* LiInMo₂O₈ in C2/c, #15: r2SCAN meta-GGA frequency ω of the strongest infrared-active mode 546 cm^-1, integrated intensity of the strongest infrared absorption band 1508 km/mol, total infrared absorption intensity 11530 km/mol, highest polar LO phonon frequency 972 cm^-1
* La2YAgS5 in Cmc21: r2SCAN meta-GGA (remark: without LO-TO splitting) highest phonon wavenumber at q = 0 (without LO–TO splitting) 322 cm^-1
* Ta₂VW₃ in P4/mmm, #123: r²SCAN+SOC calculated E_gap 0.00 eV
* CuSeO3 in P-1: r2SCAN meta-GGA calculated E_gap 1.00 eV [experiment: CuSeO3 (phase not stated): band gap 3.9 eV]
* Rb₂PtAs₂S₆ in P-3, #147: r²SCAN+rVV10 density of states effective mass for electrons 4.4 m₀, N_c at room temperature 2.3e+20 cm⁻³, energy difference between the first and second conduction bands 0.75 eV, effective mass of a hole (m*_h) 1.8 m₀, m*_DOS,h 1.9 m₀, VB effective density of states at room temperature 6.6e+19 cm⁻³
* ScMgRuPt in F-43m, #216: r2SCAN meta-GGA closest Mg–Ru contact distance 2.74 angstrom, closest Sc–Pt contact distance 2.74 angstrom, closest Sc–Ru contact distance 2.74 angstrom
* Y₂FeCuC in P4/mmm, #123: r2SCAN meta-GGA spectral reflectance R(λ) at 450 nm 44 %, spectral reflectance R(λ) at 550 nm 46 %, spectral reflectance R(λ) at 633 nm 45 %, spectral reflectance R(λ) at 650 nm 44 %
* Pm-3m LaAlO3(110) on Fm-3m Xe(110): r²SCAN+rVV10 with HSE06 band edges valence band offset ΔE_v (positive if lower in the substrate) 0.91 eV, conduction band offset ΔE_c (positive if lower in the substrate) -1.19 eV
* Au(111) on a Li₃PO₄(110) substrate: r²SCAN+rVV10 interfacial separation 2.50 angstrom
* ordered PbZr₀.₅Ti₀.₅O₃ in P4mm, #99: r2SCAN meta-GGA (remark: no self-trapped carrier was found) self-trapping energy for holes 0.00 eV
* LaMnSbO6 in P312, (11-20) surface, 10.2 Å film: r2SCAN meta-GGA conduction band minimum below the vacuum level 4.71 eV
* Sc₄CP in C2/c, #15: r2SCAN meta-GGA electric field gradient V_zz at C -0.25 ×10²¹ V/m², asymmetry parameter η of the C EFG tensor 0.85, electric field gradient V_zz at P -2.34 ×10²¹ V/m², asymmetry parameter η of the P EFG tensor 0.18